Task: estimate the PET-OMat-S (machine-learned potential) result for CeHf (R-3m).
Answer: unit-cell volume (hexagonal axes) 150.0 Å³ and number of formula units Z 3

Q: What does MACE-MPA-0 (machine-learned potential) give for VNb4Ta3C4 (P3m1, no. 156)?
A: The unit cell volume (12 atoms) is 163.7 Å³.

Q: What does r²SCAN give for YScO3 (P21/m)?
A: The volume of the conventional unit cell is 131.9 Å³ and the number of atoms in the cell is 10.

Task: estimate the r²SCAN result for InPd6Sr2Sb (C2/m, no. 12).
Answer: conventional cell volume 454.2 Å³ and number of formula units Z 2

Task: estimate the GGA-PBE result for ordered Hg0.5Zn0.5Se0.5Te0.5 (Pmm2, no. 25).
Answer: volume of the unit cell (4 atoms) 119.4 Å³ and volume per atom 29.85 Å³

Q: What does PET-OMat-S (machine-learned potential) give for BAl5N5P (P3m1, no. 156)?
A: The unit-cell volume (12 atoms) is 131.3 Å³.

Task: estimate the r2SCAN+rVV10 result for PbCs2Br4Cl2 (I4/mmm, no. 139).
Answer: unit cell volume 613.4 Å³ and number of atoms in the cell 18

Task: estimate the MACE-MPA-0 (machine-learned potential) result for TaZrSi2 (Pmmm, no. 47).
Answer: cell volume V 67.34 Å³ and number of atoms in the cell 4

Q: What does DFT-LDA give for Ga2AsBi (R3m, no. 160)?
A: The unit-cell volume (hexagonal axes) is 315.6 Å³ and the number of atoms in the cell is 12.

Q: What does SevenNet-l3i5 (machine-learned potential) give for MnRb2Se2 (Ibam, no. 72)?
A: The unit cell volume (Z = 4) is 691.3 Å³.

Task: estimate the GGA-PBEsol result for Nb6Cr5Ni (Immm).
Answer: volume of the conventional unit cell (24 atoms) 343.3 Å³

Q: What does PET-MAD-S 1.6 (machine-learned potential) give for ordered SiTe1.5S0.5 (C2, no. 5)?
A: The unit-cell volume (12 atoms) is 375.4 Å³.

Q: What does PET-OMat-S (machine-learned potential) give for Zn5Pd2Ir (I4/mmm, no. 139)?
A: The unit cell volume (Z = 2) is 229.7 Å³.

Task: estimate the r²SCAN result for Eu2CdZn (P4/mmm).
Answer: volume of the conventional unit cell 110.8 Å³ and number of formula units Z 1

Task: estimate the r²SCAN result for PtMo (Amm2, no. 38).
Answer: conventional cell volume 182.6 Å³, number of atoms in the cell 12 and volume per atom 15.22 Å³

Task: estimate the GGA-PBE result for SnPSe3 (P21/c).
Answer: unit-cell volume (20 atoms) 544.8 Å³ and volume per atom 27.24 Å³

Q: What does SevenNet-0 (machine-learned potential) give for GaNiRhMn (Pmmm, no. 47)?
A: The conventional cell volume (4 atoms) is 53.40 Å³.

Q: What does DFT-LDA give for Ir2Ru (Amm2, no. 38)?
A: The unit-cell volume is 164.6 Å³, the number of formula units Z is 4 and the volume per atom is 13.72 Å³.

Task: estimate the r2SCAN+D4 result for AcCsTeSe (R3m, no. 160).
Answer: conventional cell volume (hexagonal axes, Z = 3) 507.5 Å³

Q: What does GGA-PBEsol give for Sc6PdAuIn4 (I4/mmm)?
A: The unit cell volume (24 atoms) is 493.5 Å³ and the volume per atom is 20.56 Å³.

Task: estimate the DFT-LDA result for TcZrNaH6 (F-43m, no. 216).
Answer: unit cell volume (36 atoms) 291.2 Å³

Q: What does r2SCAN+rVV10 give for MoO3 (molybdic oxide) (Cmcm, no. 63)?
A: The cell volume V is 226.1 Å³ and the number of atoms in the cell is 16.

Task: estimate the r²SCAN result for RuGe2 (I4/mmm, no. 139).
Answer: unit-cell volume 90.52 Å³ and number of formula units Z 2

Task: estimate the r2SCAN+rVV10 result for C2H6Zn (P21/c, no. 14).
Answer: unit cell volume 330.3 Å³ and number of atoms in the cell 36